Calculated properties

DFT-r2SCAN run on tetragonal Cr-Mn-Pt compound CrMn2Pt (#123) (remark: doubtful) finished: second-order elastic constant C13 = 106.2 GPa, second-order elastic constant C33 = 214.3 GPa, second-order elastic constant C44 = 109.0 GPa, highest spin magnetic moment among all atomic sites = 3.803 Bohr magnetons, νH = 0.241
r2SCAN+rVV10 run on rhombohedral CaTlSCl (#160) finished: second-order elastic constant C13 = 16.48 GPa, second-order elastic constant C33 = 37.32 GPa, second-order elastic constant C44 = 11.37 GPa, νH = 0.282
DFT-r2SCAN run on rhombohedral Cd3MgS2Te2 (#160) finished: second-order elastic constant C13 = 32.42 GPa, second-order elastic constant C33 = 80.12 GPa, second-order elastic constant C44 = 12.78 GPa, νH = 0.353, speed of sound (longitudinal, polycrystalline) = 3.760 km s⁻¹, transverse elastic wave velocity in the polycrystal = 1.793 km s⁻¹
DFT-PBEsol run on tetragonal La-Fe-Ir-Sn compound La2FeIr4Sn3 (#115) finished: second-order elastic constant C13 = 125.0 GPa, second-order elastic constant C33 = 203.9 GPa, second-order elastic constant C44 = 37.53 GPa, highest spin magnetic moment among all atomic sites = 2.796 Bohr magnetons, νH = 0.379, speed of sound (longitudinal, polycrystalline) = 4.031 km s⁻¹
DFT-PBEsol run on trigonal Zn6S3Se2Te (#157) finished: second-order elastic constant C13 = 39.16 GPa, second-order elastic constant C33 = 130.7 GPa, second-order elastic constant C44 = 24.42 GPa, νH = 0.308, speed of sound (longitudinal, polycrystalline) = 4.632 km s⁻¹, transverse elastic wave velocity in the polycrystal = 2.440 km s⁻¹
optB88-vdW run on rhombohedral potassium iridium sulfide (KIrS2) (#166) finished: second-order elastic constant C13 = 48.10 GPa, second-order elastic constant C33 = 93.97 GPa, second-order elastic constant C44 = 42.72 GPa, νH = 0.263, speed of sound (longitudinal, polycrystalline) = 4.734 km s⁻¹, transverse elastic wave velocity in the polycrystal = 2.687 km s⁻¹
DFT-PBEsol run on tetragonal Ta-Nb-Ni compound Ta2NbNi (#123) finished: second-order elastic constant C13 = 148.3 GPa, second-order elastic constant C33 = 302.9 GPa, second-order elastic constant C44 = 56.75 GPa, νH = 0.380, speed of sound (longitudinal, polycrystalline) = 4.548 km s⁻¹, transverse elastic wave velocity in the polycrystal = 2.005 km s⁻¹
DFT-PBEsol run on trigonal Ir-Co-Ag compound IrCo4Ag3 (#156) finished: second-order elastic constant C13 = 109.0 GPa, second-order elastic constant C33 = 291.1 GPa, second-order elastic constant C44 = 38.06 GPa, highest spin magnetic moment among all atomic sites = 1.743 Bohr magnetons, νH = 0.346, speed of sound (longitudinal, polycrystalline) = 4.835 km s⁻¹